{"formula": "ScMg2Ag", "sg": "F-43m", "case": "(111) surface, ending in Mg over Mg and Ag", "xc": "r²SCAN", "work function [eV]": 2.9}
{"formula": "(0001)-oriented Zn3PtMg2 surface", "sg": "#166", "case": "top layer Mg, then Pt", "xc": "r²SCAN", "work function [eV]": 4.3}
{"formula": "Ti3NiAl2O", "sg": "Fd-3m", "case": "(110) surface, ending in half a plane of Al over 2 Ti", "xc": "r²SCAN", "work function [eV]": 3.6}
{"formula": "Co3Ru2", "case": "slab model of the (100) surface, thickness ≈ 11 Å, indexed as {211} in the underlying cubic cell, Ag substituted for the outermost Ru", "xc": "r²SCAN", "remark": "doubtful", "work function [eV]": 4.6}
{"formula": "γ′-Fe4N", "sg": "Pm-3m", "case": "(100) surface, ending in Fe2N over 2 Fe", "xc": "r²SCAN", "work function [eV]": 4.2}
{"formula": "(100)-oriented GaFe5 surface", "sg": "#12", "case": "slab thickness = 6.9 Å", "xc": "HSE", "work function [eV]": 3.9}
{"formula": "SrRuAgP", "sg": "P4/nmm", "case": "(100) surface, 4.0 Å film", "xc": "mBEEF", "work function [eV]": 4.0}
{"formula": "(11-20)-oriented Zn6NiIrBa2 surface", "sg": "#166", "case": "slab thickness = 9.9 Å", "xc": "r2SCAN+rVV10", "work function [eV]": 3.3}
{"formula": "(101)-oriented PdCaBN surface", "sg": "#129", "case": "top layer Ca, then Pd", "xc": "r²SCAN", "work function [eV]": 2.6}
{"formula": "(10-11)-oriented Al3RhNb2 surface", "sg": "#194", "case": "top layer Rh, then 2 Al", "xc": "r²SCAN", "work function [eV]": 4.3}
{"formula": "(110)-oriented γ′-AlPt3 surface", "case": "top layer 2 Pt, then PtAl", "xc": "r²SCAN", "work function [eV]": 4.7}
{"formula": "(10-11)-oriented Zn5La surface", "sg": "#191", "case": "top layer half a plane of Zn, then LaZn2", "xc": "r²SCAN", "work function [eV]": 3.5}
{"formula": "Sc3Rh4Cu", "sg": "R-3m", "case": "(10-10) surface, 3.8 Å film", "xc": "r²SCAN", "work function [eV]": 3.7}
{"formula": "(101)-oriented Ru3Si surface", "sg": "#123", "xc": "r²SCAN", "work function [eV]": 4.8}
{"formula": "(11-20)-oriented PdRh2Ru surface", "sg": "#166", "case": "slab thickness = 8.0 Å", "xc": "r2SCAN+SOC", "work function [eV]": 4.5}
{"formula": "Ti3Mo2Pt", "sg": "P4/mmm", "case": "(110) surface, 8.9 Å film", "xc": "HSE", "work function [eV]": 4.4}
{"formula": "(101)-oriented Bi4RhLa2 surface", "sg": "#115", "case": "top layer Bi, then RhBi", "xc": "r2SCAN+rVV10", "work function [eV]": 4.4}
{"formula": "(001)-oriented AlTi3O surface", "sg": "#63", "case": "top layer Ti, then O", "xc": "r²SCAN", "work function [eV]": 3.5}
{"formula": "Ru4NiSi5", "sg": "C2/m", "case": "(100) surface, 5.9 Å film", "xc": "TM", "work function [eV]": 4.7}
{"formula": "La2Pt3Ge", "sg": "Pmm2", "case": "(110) surface", "xc": "r²SCAN", "work function [eV]": 3.3}
{"formula": "(100)-oriented In3CuAs2Se2 surface", "sg": "#115", "case": "top layer In2AsSe, then CuInAsSe", "xc": "r2SCAN+rVV10", "work function [eV]": 4.0}
{"formula": "(101)-oriented Cr2La3N6 surface", "sg": "#139", "case": "top layer CrN, then N", "xc": "r²SCAN", "work function [eV]": 3.6}
{"formula": "(101)-oriented MoLaAsO surface", "sg": "#129", "case": "top layer La, then MoO", "xc": "r²SCAN", "work function [eV]": 2.5}
{"formula": "(100)-oriented AlPd2LaMg surface", "sg": "#129", "case": "slab thickness = 12.8 Å", "xc": "LDA", "work function [eV]": 3.7}
{"formula": "(10-10)-oriented Ni3Pd3Ge2Si surface", "sg": "#189", "case": "slab thickness = 21.5 Å", "xc": "r2SCAN+rVV10", "work function [eV]": 4.7}
{"formula": "(103)-oriented Ti2ZrN3 surface", "sg": "#71", "xc": "r²SCAN", "work function [eV]": 2.4}
{"formula": "(100)-oriented IrHfAs surface", "sg": "#62", "xc": "r2SCAN+rVV10", "work function [eV]": 3.8}
{"formula": "(011)-oriented Zr3SiC surface", "sg": "#63", "xc": "r²SCAN", "work function [eV]": 3.6}
{"formula": "CePdSb2", "sg": "P4/nmm", "case": "(101) surface, ending in Sb over PdSb", "xc": "r²SCAN", "work function [eV]": 4.5}
{"formula": "NiB", "sg": "I41/amd", "case": "(001) surface, no spin", "xc": "r²SCAN", "work function [eV]": 5.2}
{"formula": "CdSnGeAsP", "sg": "P1", "case": "(010) surface, ending in Cd over As", "xc": "r²SCAN", "work function [eV]": 4.1}
{"formula": "(10-10)-oriented InMg3 surface", "sg": "#194", "case": "top layer MgIn, then 2 Mg", "xc": "r²SCAN", "work function [eV]": 3.9}